LaCuO₃ (Pnma) | DFT (r2SCAN) | field gradient Vzz (La): -6.95 ×10²¹ V/m² | field gradient's asymmetry (La): 0.72 | quadrupole coupling size (La): 34.6 MHz | highest NQR line (La): 7.01 MHz | field gradient Vzz (Cu): -0.26 ×10²¹ V/m² | field gradient's asymmetry (Cu): 0.68
MgSi (Pnma) | DFT (r2SCAN) | field gradient Vzz (Mg): -0.72 ×10²¹ V/m² | field gradient's asymmetry (Mg): 0.37 | quadrupole coupling size (Mg): 3.45 MHz | highest NQR line (Mg): 1.01 MHz | field gradient Vzz (Si): -1.28 ×10²¹ V/m² | field gradient's asymmetry (Si): 0.74